First-principles data

r2SCAN+rVV10 run on KSr2NpBr8 (P2/m) finished: effective hole mass along a direction 17° from the a axis = 11 m_e, effective mass of holes at 17° to the ab-plane normal = 34 m_e
r2SCAN+rVV10 run on RbKIn2Br4 (P2/m) finished: hole effective mass along the a axis = 3.4 m_e, hole mass along the b-axis = 4.1 m_e, effective hole mass along the ab-plane normal = 6.1 m_e
r2SCAN+rVV10 run on SrLa2Br8 (C2/m) finished: effective mass of holes at an angle of 20° to [101] = 0.82 m_e, hole mass along the b-axis = 2.2 m_e, effective mass of holes at an angle of 30° to [10−1] = 5.2 m_e
r2SCAN+U+rVV10 run on WH2Br6 (C2/c) finished: hole effective mass along c = 1.1 m_e
r2SCAN+rVV10 run on Cs2Mo2O7 (C2/m) finished: hole mass along the b-axis = 1.7 m_e, effective mass of holes at an angle of 2° to [10−1] = 12 m_e, effective mass of holes at an angle of 20° to [101] = 27 m_e
r2SCAN run on RbAlW2O8 (P-3m1) finished: mh (∥ ab) = 2.6 m_e, hole effective mass along c = 4.6 m_e
r2SCAN run on SmZnPO (R-3m) finished: mh (∥ ab) = 0.34 m_e, hole effective mass along c = 4.1 m_e
r2SCAN run on BaZrSi2O7 (C2) finished: effective mass of holes at an angle of 18° to [101] = 2.0 m_e, hole mass along the b-axis = 3.7 m_e, effective mass of holes at an angle of 5° to [10−1] = 8.3 m_e
r2SCAN run on ZnOs2O6 (P42/mnm) finished: mh (∥ ab) = 1.8 m_e
r2SCAN+U run on CaMg6MnO8 (P4/mmm) finished: mh (∥ ab) = 1.7 m_e
r2SCAN run on Ca2La2MgTi3O12 (P21/c) finished: hole mass along the b-axis = 1.2 m_e, hole effective mass along c = 4.1 m_e
r2SCAN+rVV10 run on V2Se9 (C2/c) finished: effective mass of holes at an angle of 5° to [101] = 2.7 m_e, effective mass of holes at an angle of 20° to [10−1] = 10 m_e, hole mass along the b-axis = 17 m_e
r2SCAN+rVV10 run on Cs2RbBAs2 (C2/c) finished: effective mass of holes at 10° to the ab-plane normal = 2.2 m_e, hole mass along the b-axis = 3.0 m_e, effective hole mass along a direction 10° from the a axis = 5.0 m_e
r2SCAN+rVV10 run on Ag2HgGeSe2S2 (Fmm2) finished: hole effective mass along the a axis = 0.34 m_e, hole effective mass along c = 1.8 m_e, hole mass along the b-axis = 2.1 m_e
r2SCAN run on Ac2CuO4 (I4/mmm) finished: mh (∥ ab) = 1.2 m_e, hole effective mass along c = 2.5 m_e
r2SCAN+U run on CaMo(BO3)2 (C2/c) finished: effective mass of holes at 16° to the ab-plane normal = 5.1 m_e, hole mass along the b-axis = 13 m_e, effective hole mass along a direction 16° from the a axis = 33 m_e
r2SCAN+U run on Li4GeV2SiO10 (P-4m2) finished: hole effective mass along c = 37 m_e
r2SCAN+rVV10 run on C12H10N2S6 (P-1) finished: effective hole mass along a direction 2° from the a axis = 3.1 m_e, hole effective mass at 12° from the normal to the ac plane = 5.0 m_e, effective mass of holes at 2° to the ab-plane normal = 21 m_e
r2SCAN run on Na2RhF5 (Cmcm) finished: hole effective mass along the a axis = 2.7 m_e, hole effective mass along c = 48 m_e
r2SCAN+U run on CsFeCl3·2H2O (Pcca) finished: hole effective mass along the a axis = 4.4 m_e, hole effective mass along c = 22 m_e
r2SCAN+rVV10 run on Rb3SBr (Pnma) finished: hole mass along the b-axis = 3.3 m_e, hole effective mass along the a axis = 19 m_e
r2SCAN run on Ac2O2S (P-3m1) finished: mh (∥ ab) = 2.5 m_e, hole effective mass along c = 2.9 m_e
r2SCAN+rVV10 run on RbKBi2S4 (C2) finished: effective hole mass along a direction 20° from the a axis = 1.3 m_e, hole mass along the b-axis = 1.9 m_e, effective mass of holes at 20° to the ab-plane normal = 5.2 m_e
r2SCAN run on CaZnP (C2/m) finished: effective mass of holes at an angle of 15° to [10−1] = 0.40 m_e, hole mass along the b-axis = 0.92 m_e, effective mass of holes at an angle of 8° to [101] = 3.0 m_e